Simulation summary

| Formula | System | Method | Remark | Result |
|---|---|---|---|---|
| Ru2Si/CdZnTe2(110) | - | r2SCAN with HSE06 band edges | this method failed a lab check: a barrier's change between two contacts on one III–V crystal; this method failed a lab check: a barrier's change between two nitrides or other such compounds on Si or Ge | n-type barrier height 0.592 eV; p-type barrier height 0.885 eV |
| Fd-3m SrPd2(111) on C2/c Nb2O5(100) | - | r2SCAN+rVV10 with HSE06 band edges | this method failed a lab check: a barrier's change between two metals on one substrate | n-type barrier height 0.24 eV; p-type barrier height 3.87 eV |
| Ge→P substitution at the PdGe(001)/Ge(111) junction interface | 1.2×10¹⁴ atoms/cm² | r²SCAN | the Fermi level reaches a band edge; an idealized interface; this method failed its lab check | electron Schottky barrier height 0.32 eV; p-type Schottky barrier height 0.03 eV |
| Ca3Au/Si(111) | - | r2SCAN with HSE06 band edges | this method failed its lab check | n-type barrier height 0.28 eV; p-type barrier height 0.84 eV |
| orthorhombic SrSn(111) on a cubic SiGe(110) substrate | - | r2SCAN+rVV10 with HSE06 band edges | this method failed a lab check: a barrier's change between two metals on one substrate | n-type barrier height 0.932 eV; p-type barrier height 0.0763 eV |
| NbB2 on Ga2AsP(001) | - | r2SCAN with HSE06 band edges | this method failed a lab check: a barrier's change between two contacts on one III–V crystal; this method failed a lab check: a barrier's change between two nitrides or other such compounds on Si or Ge | n-type barrier height 0.776 eV; p-type barrier height 1.03 eV |
| tetragonal ZrSiS(001) on a cubic CaS(100) substrate | - | r2SCAN+rVV10 with HSE06 band edges | this method failed a lab check: a barrier's change between two metals on one substrate | n-type barrier height 2.64 eV; p-type barrier height 0.760 eV |
| single-layer MoSi2N4 in contact with NbSe2 | - | r2SCAN+rVV10 with HSE06 band edges | this method failed a lab check: a barrier's change between two contacts, against spectra | n-type barrier height 1.92 eV; p-type barrier height 0.457 eV |
| fcc Cu(100) on a cubic AlAs(100) substrate | - | r2SCAN+rVV10 with HSE06 band edges | this method failed a lab check: a barrier's change between two metals on one substrate | n-type barrier height 1.28 eV; p-type barrier height 0.698 eV |
| Sc5Si3/Si(111), with interfacial Ca | - | r2SCAN with HSE06 band edges | this method failed its lab check | n-type barrier height 0.19 eV; p-type barrier height 0.93 eV |
| cubic SrHg(110) on a hexagonal CaTa4O11(11-20) substrate | - | r2SCAN+rVV10 with HSE06 band edges | this method failed a lab check: a barrier's change between two metals on one substrate | n-type barrier height 0.93 eV; p-type barrier height 4.02 eV |
| cubic LaPb3(110) on a tetragonal LaCuOSe(100) substrate | - | r2SCAN+rVV10 with HSE06 band edges | this method failed a lab check: a barrier's change between two metals on one substrate | n-type barrier height 1.09 eV; p-type barrier height 1.53 eV |
| Sn(100) on Hf-ended SrHfO3(010) (orthorhombic perovskite structure) | - | r2SCAN+rVV10 with HSE06 band edges | - | n-type barrier height 2.30 eV |
| ScRe2/4H-SiC(0001) | - | r2SCAN with HSE06 band edges | this method failed its lab check | n-type barrier height 0.86 eV; p-type barrier height 2.28 eV |
| monoclinic TaAs2(20-1) on a cubic SrF2(111) substrate, coincidence cell 2 | - | r2SCAN+rVV10 with HSE06 band edges | this method failed a lab check: a barrier's change between two metals on one substrate | n-type barrier height 3.59 eV; p-type barrier height 5.48 eV |
| monolayer GaTe on Ti2CCl2 | - | r2SCAN+rVV10 with HSE06 band edges | this method failed a lab check: a barrier's change between two contacts, against spectra | n-type barrier height 0.911 eV; p-type barrier height 1.21 eV |